First-principles data

| compound | space group | functional | result |
|---|---|---|---|
| rutile hafnium dioxide | - | DFT-LDA | unit cell volume (6 atoms) 71.62 Å³ |
| Li3B13N14 | Pm, monoclinic | r²SCAN+rVV10 | unit cell volume 261.0 Å³; number of formula units Z 1; volume per atom 8.700 Å³ |
| Ni9Pt | Cmmm, orthorhombic | r2SCAN meta-GGA | unit cell volume (Z = 2) 221.6 Å³; volume per atom 11.08 Å³ |
| Ti4Pt2C3 | R-3m | r2SCAN meta-GGA | unit cell volume (hexagonal axes) 326.7 Å³; number of atoms in the cell 27; volume per atom 12.10 Å³ |